GGA-PBEsol gives Pt3Ti2 [Fmmm] a unit-cell volume (Z = 4) of 307.4 Å³.